Computed values

With r2SCAN+U, we obtain for LaNiO3 (R-3c) (at 300 K) (remark: metallic, and in good metals electrons carry most of the heat; the lattice part leaves out scattering by electrons, so may be too high) a lattice thermal conductivity (a) of 3.2 W/(m K), a lattice thermal conductivity (b) of 3.2 W/(m K) and a lattice thermal conductivity (c) of 4.3 W/(m K).
With r²SCAN, we obtain for YSiBO5 (P3_1) (at 300 K) a lattice thermal conductivity of 3.7 W/(m K), an isotopically pure lattice thermal conductivity of 3.7 W/(m K), a lattice thermal conductivity in 100 nm grains of 2.9 W/(m K), a lattice thermal diffusivity of 1.5 mm²/s, an isochoric heat capacity of 2.41 MJ/(m³ K) and a heat capacity weighted anharmonic linewidth percent of frequency of 1.8.
With r²SCAN, we obtain for RbNa2BO3 (Pmmn) (at 300 K) a lattice thermal conductivity of 2.6 W/(m K), an isotopically pure lattice thermal conductivity of 2.6 W/(m K), a lattice thermal conductivity in 100 nm grains of 2.2 W/(m K), a lattice thermal diffusivity of 1.1 mm²/s, an isochoric heat capacity of 2.29 MJ/(m³ K) and a heat capacity weighted anharmonic linewidth percent of frequency of 3.6.
Calculations on AgInSbSe4 (Imma) (at 300 K) with r2SCAN+rVV10 (remark: metallic, and in good metals electrons carry most of the heat; the lattice part leaves out scattering by electrons, so may be too high) yield a lattice thermal conductivity (a) of 0.87 W/(m K), a lattice thermal conductivity (b) of 1.0 W/(m K) and a lattice thermal conductivity (c) of 0.94 W/(m K).
Calculations on Nd2CoPtO6 (P21/c) (at 600 K) with r2SCAN+U yield a lattice thermal conductivity (a) of 2.8 W/(m K), a lattice thermal conductivity (b) of 2.6 W/(m K) and a lattice thermal conductivity (c) of 3.2 W/(m K).
Calculations on Ba2Ru3O10 (C2/m) (at 300 K) with r²SCAN yield a lattice thermal conductivity of 1.6 W/(m K), an isotopically pure lattice thermal conductivity of 1.6 W/(m K), a lattice thermal conductivity in 100 nm grains of 1.4 W/(m K), a lattice thermal diffusivity of 0.65 mm²/s, an isochoric heat capacity of 2.49 MJ/(m³ K) and a heat capacity weighted anharmonic linewidth percent of frequency of 3.1.
Calculations on YScTeO6 (P-31c) (at 300 K) with r²SCAN yield a lattice thermal conductivity (a) of 10 W/(m K), a lattice thermal conductivity (b) of 10 W/(m K) and a lattice thermal conductivity (c) of 7.8 W/(m K).
With r²SCAN, we obtain for Y2CS (R-3m) (at 600 K) a lattice thermal conductivity (a) of 6.1 W/(m K), a lattice thermal conductivity (b) of 6.1 W/(m K) and a lattice thermal conductivity (c) of 4.6 W/(m K).